Calculated properties

Q: What does DFT-r2SCAN give for cobalt diphosphide (CoP2) (space group #14) (for T = 300 K)?
A: The lattice thermal conductivity is 57 W/(m K), the isotopically pure lattice thermal conductivity is 57 W/(m K), the lattice thermal conductivity in 100 nm grains is 29 W/(m K), the lattice thermal diffusivity is 22 mm²/s, the isochoric heat capacity is 2.60 MJ/(m³ K) and the heat capacity weighted anharmonic linewidth percent of frequency is 0.17.

Task: estimate the DFT-r2SCAN result for LaY(AsO4)2 (space group #82) (for T = 300 K).
Answer: lattice thermal conductivity 6.1 W/(m K), isotopically pure lattice thermal conductivity 6.1 W/(m K), lattice thermal conductivity in 100 nm grains 4.4 W/(m K), lattice thermal diffusivity 2.5 mm²/s, isochoric heat capacity 2.45 MJ/(m³ K) and heat capacity weighted anharmonic linewidth percent of frequency 1.3